First-principles data

## Ca3Ga4O9 (space group Cmm2)
G0W0 from r²SCAN results
theoretical minimum direct G0W0 band gap without excitonic effects: 5.38 eV